DFT results

Q: What does PW91 give for AgGaO2 (R3m)?
A: The cell volume (hexagonal axes) is 169.4 Å³ and the number of atoms in the cell is 12.